Simulation summary

r2SCAN+rVV10 and r2SCAN predicts that Rb$_2$Si$_2$S$_5$ (#15) has a Fröhlich α (electrons) of 3.70, an electron polaron binding energy of 79 meV, a polaron mass for electrons of 2.7 m0 and an effective longitudinal optical phonon frequency of 20 meV.

r2SCAN+SOC predicts that the (11$\bar{2}$0) surface of ordered ScTe$_{0.5}$S$_{0.5}$ (#194) (7.6-Å-thick slab) has a vacuum work function of 3.4 eV.

rSCAN gives Sc$_2$RuPd (#225) (cell parameters taken from Sc$_2$RuNi) a DOS near E$_F$ (about ±0.2 eV) of 0.336 states/eV per atom and an average band velocity magnitude at E$_F$ of 5.266 10⁵ m/s.

SCAN gives the (11$\bar{2}$0) surface of LaLuO$_3$ (#156) (5.6-Å-thick slab) (remark: doubtful: it includes the strain energy of another functional's geometry) a surface energy of 1.3 J/m2.

r2SCAN meta-GGA gives Ba$_3$Pd$_4$P$_4$ (#12) a mean imaginary dielectric constant ε₂ due to interband transitions at wavelengths of 800 to 2500 nm of 19.

r2SCAN meta-GGA predicts that CaAu$_4$In (#63) has a Ca 3d partial density of states at the Fermi level per eV per Ca atom of 0.26, an Au 5d partial density of states at the Fermi level per eV per Au atom of 0.066, an In 5s partial density of states at the Fermi level per eV per In atom of 0.12 and an In 5p partial density of states at the Fermi level per eV per In atom of 0.43.

r2SCAN meta-GGA gives NbSn (#198) a formation energy of -0.1 eV atom⁻¹.

HSE06 with r2SCAN's spin-orbit shift gives WSi$_2$N$_4$/ZrSe$_3$ bilayer a calculated band gap E$_g$ of ZrSe$_3$ of 1.22 eV and a calculated band gap E$_g$ of WSi$_2$N$_4$ of 2.73 eV.

r2SCAN+U predicts that BiMnRhO$_6$ (#102) has a relative change in magnetic moment per unit volumetric strain, (dM/M)/(dV/V) of 2.38 and a bulk modulus of elasticity of 162 GPa.

r2SCAN meta-GGA predicts that alluaudite-type Na$_3$In$_2$(PO$_4$)$_3$ has an elastic constant C$_{46}$ of 3.0 GPa.

r2SCAN meta-GGA predicts that MgRh$_2$SnO$_6$ (#146) has an energy above the convex hull of 19 meV/atom, a cohesive energy per atom of 4.88 eV atom⁻¹, a ρ of 6.78 g/cc and a heat of formation with spin-orbit effects included of -1.589 eV atom⁻¹.

r2SCAN meta-GGA gives Ba$_3$Cr$_2$S$_6$ (#167) (calculated at 600 K) a median free path of the heat carriers of 11 nm, a median group speed of heat-conducting phonon modes of 2.4 km s⁻¹ and a median heat-carrier lifetime of 4.3 ps.